First-principles data

- Zr2PTe [P63/mmc]: r2SCAN tellurium electric field gradient (V_zz) 5.28 ×10²¹ V/m², EFG asymmetry parameter η at the Te site 0.00
- CaCu3Co4O12 [Im-3]: r²SCAN+U Cu 3d electron count per atom (filled states) 9.0, occupied Cu 3d band centre relative to E_F -2.96 eV, Co 3d electron count per atom (filled states) 7.1, occupied Co 3d band centre relative to E_F -2.84 eV, O 2p electron count per atom (filled states) 5.0, occupied O 2p band centre relative to E_F -3.49 eV
- La₃Ni₂In₇ [Cmmm]: r2SCAN L* 78, CIELAB a* (+ red, − green) -1, b* value 2, C*_ab 2
- Ta2PtAl3 [R-3m]: r2SCAN L* 78, CIELAB a* (+ red, − green) 2, b* value 0.00, C*_ab 2
- cubic NiS₂: revPBE+D3 (remark: D3 may have made this false) formation energy per atom -0.4 eV per atom [expt.: formation enthalpy = -131.4 kJ/mol (298 K)]
- Ta₇Mo [Pmmm]: r2SCAN DOS at E_F with SOC 1.05 per eV per atom
- Ba₀.₅Ca₀.₅Sn₀.₇₅Ge₀.₂₅O₃/LaAl₀.₇₅Y₀.₂₅O₃ heterojunction on a (001) Ba₀.₅Ca₀.₅Sn₀.₇₅Ge₀.₂₅O₃ substrate: a dielectric-dependent hybrid + SOC (remark: this method failed a lab check: barrier for electrons) conduction band offset ΔE_c (positive if lower in Ba₀.₅Ca₀.₅Sn₀.₇₅Ge₀.₂₅O₃) 3.261 eV
- ZrIrPt₂ [P4/mmm]: r2SCAN smallest platinum–platinum separation d_min 2.80 Å, minimum zirconium–iridium bond distance d_min 2.80 Å